Computed values

rhombohedral Na2InRhCl6 (R3), cell parameters taken from Na2LiRhCl6 by PET-OMat-S+D3(BJ) (machine-learned potential) -> lowest zone-center optical phonon frequency (negative if imaginary) 72.62 1/cm
orthorhombic CoPt3O6 (Cmmm) by HSE06 -> E_form -0.74 eV/atom
orthorhombic MgSnP14 (Pnma) by r2SCAN -> K/μ 1.67, longitudinal sound velocity 4.14 km/s, transverse elastic wave velocity v_t 2.39 km/s, average sound velocity 2.65 km/s, T_Debye 280 K, amorphous limit of the lattice thermal conductivity 0.62 W/(m K)
hexagonal Mg2InN (P6_3/mmc) by PBEsol -> density of states within about 0.2 eV of the Fermi energy 0.280 states/eV per atom, VRH shear modulus G 24.20 GPa, Hill-averaged Young's modulus 64.46 GPa, elastic stiffness constant C11 168.5 GPa, elastic stiffness constant C12 46.94 GPa, elastic stiffness constant C13 16.92 GPa
PrMn2Si2 (I4/mmm), (001) surface, ending in Pr over Si and, on the other side, ending in Si over 2 Mn by r2SCAN -> averaged surface energy E_surf 1.63 J/m2, mean surface stress (f_xx + f_yy)/2 (tension positive) 0.4 N/m
orthorhombic Hf3InN(041) slab (Cmcm) by PBEsol -> surface energy γ 2.06 J/m2
monoclinic Sr2Ag2Zn (C2/m) by r2SCAN -> average Bader charge of Sr 1.30 e, average Bader charge of Ag -1.11 e, average Bader charge of Zn -0.40 e
monoclinic LaPtGeSi (P2_1/m) by vdW-DF3-opt2 (remark: doubtful: it includes the strain energy of another functional's geometry) -> E_form -1.04 eV/atom
tetragonal MoNi3Zn2 (P4/mmm) by r2SCAN -> width of the hyperbolic frequency range 0.00 eV, average interband ε₂ between 800 and 2500 nm 43
tetragonal Cs2Yb2BiAs (P4mm) by r2SCAN+rVV10 -> CBM effective mass 0.41 m_0
monoclinic Cs4AuHCl2 (P2/m) by r2SCAN+rVV10 -> m_e* at 9° from [10−1] 0.73 m_0, electron mass transverse to that direction 0.50 m_0
tetragonal RbCeTa2O7 (P4/mmm) by r2SCAN+U -> electron effective mass in the ab plane 0.38 m_0
m-hafnium dioxide, vacancy–S complex (V_Hf–S_O) by PBE0 (remark: S_O–v_Hf(0) can rearrange into a lower defect; S_O–v_Hf can rearrange into a lower defect; the host may rearrange around v_Hf(0)) -> association energy (S_O× + V_Hf× ⇌ (S_O-V_Hf)×, positive if bound) 7.25 eV
orthorhombic TiAuZnSi (Pmmm) by r2SCAN -> E_form -0.35 eV/atom
C11b Ti2Pd(001) slab, terminated by a half layer of Pd over Ti by r2SCAN -> average surface stress (f_xx + f_yy)/2 (positive in tension) 2.4 N/m
orthorhombic BiSbS3 (Pnma) by HSE06+SOC -> Seebeck coefficient S (undoped, DOS scattering, 900 K) -751 μV/K
orthorhombic La3Mg2Ga9 (Immm) by r2SCAN -> La 5d PDOS at E_F (states/eV/La atom) 0.55, La 4f PDOS at E_F (states/eV/La atom) 0.075, Ga 4s PDOS at E_F (states/eV/Ga atom) 0.038, Ga 4p PDOS at E_F (states/eV/Ga atom) 0.17
tetragonal Rb4KPu3O12 (I4/m) by r2SCAN+U -> E_form -2.45 eV/atom
rhombohedral Ba6PtAu2P (R3) by r2SCAN -> Ba 5p electron count per atom (filled states) 6.0, Ba 5p-band center vs. E_F (occupied states) -14.20 eV, Pt 5d electron count per atom (filled states) 9.6, Pt 5d-band center vs. E_F (occupied states) -2.80 eV, Au 5d electron count per atom (filled states) 9.9, Au 5d-band center vs. E_F (occupied states) -4.67 eV
rhombohedral SnSb2Te4(10-14) slab (R-3m), terminated by Te over Sb by r2SCAN+rVV10 -> average surface stress (f_xx + f_yy)/2 (positive in tension) 0.3 N/m
YWN3 (C2/c), N vacancy, site 8f at 0.13 0.24 0.15 by r2SCAN with HSE06 band edges (remark: further charges may be stable) -> ZPL (e⁻ capture at q = +2) 2.37 eV, lattice relaxation energy for electron capture by the +2 charge state 0.43 eV, mean phonon energy of the q → q − 1 electron-capture transition with q = +2 58 meV, HR factor S, lower limit (e⁻ capture, charge state +2) 7.3, classical nonradiative multiphonon (NMP) barrier for electron capture in charge state +2 2.23 eV, peak emission energy E_em for electron capture at charge +2 (if radiative) 1.95 eV
orthorhombic barium titanium oxide (BaTiO3) (C222_1), Ba vacancy (V_Ba), Wyckoff 8c, x = 0.01, y = 0.33, z = 0.1 by r2SCAN with HSE06 band edges -> (3+/2+) triple donor level above the valence band 0.97 eV, (3+/2+) triple donor level below the conduction band 2.63 eV, (2+/2-) transition level above the valence band 1.06 eV, (2+/2-) transition level below the conduction band 2.54 eV
rhombohedral BaSrBiAt (R3m) by r2SCAN+rVV10 -> Ba 5p electron count per atom (filled states) 6.0, VBM-referenced center of mass of the occupied Ba 5p partial DOS -13.49 eV, Bi 6s electron count per atom (filled states) 1.8, VBM-referenced center of mass of the occupied Bi 6s partial DOS -9.17 eV, Bi 6p electron count per atom (filled states) 5.0, VBM-referenced center of mass of the occupied Bi 6p partial DOS -0.59 eV
BaGe2P2 (P42mc), start: r²SCAN by GW (G0W0@r2SCAN) -> calculated electronic band gap 1.32 eV